Computed values

KLiBe₂Sb₂ [#164]
functional: PET-MAD-S 1.6 (machine-learned potential)
frequency of the lowest Γ-point optical mode (negative values denote imaginary frequencies): 63.59 cm^-1

SrCuAu₄In₂ [#166]
functional: r2SCAN meta-GGA
real permittivity ε′ at 633 nm: -11
imaginary relative permittivity (2nk) at 633 nm: 20

CsScGeBr₃Cl₃ [#1]
functional: DFT (PBEsol)
average volume per atom: 35.1 Å3/atom

AlTe [#160], external pressure of 8 GPa
functional: HSE06+D3(BJ)
calculated lowest direct band-gap energy E_dir: 2.786 eV